DFT results

We ran r2SCAN with spin–orbit coupling on Ag1 O8 Sc1 W2 (space group C2/c, #15) and found that its spin splitting of the valence band is 0.00 meV, its α (VB spin splitting) is 0.00 eV Å, its conduction-electron spin splitting is 0.00 meV and its linear spin-splitting coefficient of the conduction band is 0.00 eV Å.
When the Ag1 Ni1 O6 Pd2(001) surface (space group C2/m, #12) is calculated with DFT (r2SCAN), the valence band maximum below the vacuum level is 4.59 eV.
When CoAl (space group P6/mmm) is calculated with MACE-MPA-0 (machine-learned potential), the min. optical phonon freq. at Γ (imag. as negative) is 67.99 cm^-1.
When Na3Nd2TbS6 (space group C2/m) is calculated with r2SCAN shifted to the HSE06 gap (remark: 4f levels left out), the direct absorption edge (α = 1 μm⁻¹) is 3.76 eV, the calculated absorption onset relative to the band gap is 0.65 eV, the direct absorption edge (α = 10 μm⁻¹) is 3.82 eV, the direct-transition absorption coefficient α(589 nm) is 0.00 per μm and the maximum theoretical PV efficiency for a 0.5-micrometer-thick absorber (direct absorption only) is 0.4 %.